Calculated properties

- MgZrPd2 [Cmmm]: DFT (PBEsol) density of states within about 0.4 eV of the Fermi level 0.619 states/eV per atom, energy relative to the P4/mmm order 3.800 meV/atom
- CdNi4Hf [F-43m]: r²SCAN+rVV10 volume 13 Å³/atom
- MgCuLaSe3 [P21/m]: DFT (r2SCAN) nearest neighbours (Cu–Se) 2.46 Å, nearest neighbours (Mg–Se) 2.67 Å, nearest neighbours (La–Se) 3.02 Å
- WMg3N4 [Pmn21], Co_Mg, 4b lattice site, (x, y, z) = (0.25, 0.33, 0.5), growth limit where this defect forms most easily: r²SCAN with HSE06 band edges formation energy with Fermi level at valence band top (charge +3) 0.27 eV, formation energy with Fermi level at valence band top (charge +2) -0.14 eV, formation energy with Fermi level at valence band top (charge +1) 0.25 eV, formation energy with Fermi level at valence band top (charge 0) 1.68 eV, formation energy with Fermi level at valence band top (charge -1) 5.35 eV, formation energy with Fermi level at valence band top (charge -2) 10.12 eV
- Ca2MgO3 [Immm]: rigid-ion Morse (force field) shear modulus (Hill average) 69.21 GPa, Young's modulus (Hill average) 176.0 GPa, Poisson's ratio (Hill average) 0.271, longitudinal speed of sound in a polycrystal 8.030 km/s, transverse speed of sound in a polycrystal 4.499 km/s, elastic Debye temperature 645.1 K
- Ba3Ti3O12B2 [P-62m]: DFT (r2SCAN) refractive indices for light polarised (across c) 2.082, refractive indices for light polarised (along c) 2.259
- ZrCaRb2Se4 [P2/m]: r²SCAN+rVV10 shifted to the HSE06 gap calculated onset above band gap 0.22 eV, onset of direct absorption at 10 per μm 2.89 eV, direct absorption at 589 nm 2.4 per μm, efficiency of an ideal solar cell 0.5 μm thick by direct absorption 22.9 %
- a-Si0.443N0.495H0.062 (2.8 g/cm3): r²SCAN+rVV10 (remark: a learned potential made the glass) Cahill-Pohl minimum thermal conductivity at 300 K 1.5 W/(m K), Cahill-Pohl minimum thermal conductivity at high temperature 2.3 W/(m K), longitudinal speed of sound 9.56 km/s, transverse speed of sound 5.66 km/s
- RhSrBaO4 [I4mm]: DFT (r2SCAN) net moment 0.2 μB/atom
- alpha-vanadia [Pmmn]: r²SCAN+rVV10 energy above hull 13 meV/atom, cohesive energy 5.94 eV/atom, density 3.50 g/cm³; vs experiment: cohesive energy = 5.6292 eV per atom (0 K), density = 3.357 g/cm³ (rhombic, 291 K)
- NbRhBa2O6 [Fm-3m]: DFT (r2SCAN) shear modulus 98.9 GPa, Young's modulus 250 GPa, Poisson ratio 0.26, density 7.08 g/cm³, hydrostatic bulk modulus 176 GPa, universal anisotropy index 0.09
- a-Si0.78B0.13Ca0.09O1.58N0.18: r²SCAN+rVV10 (remark: a learned potential made the glass) longitudinal speed of sound 6.06 km/s, transverse speed of sound 3.57 km/s